Calculated properties

* rhombohedral Co4GeSi3 in R3: DFT (PBEsol) volume of the unit cell (hexagonal axes) 261.4 Å³, number of formula units Z 3
* tetragonal NbNi3Zn2 in P4/mmm: r2SCAN meta-GGA unit cell volume 74.28 Å³, number of atoms in the cell 6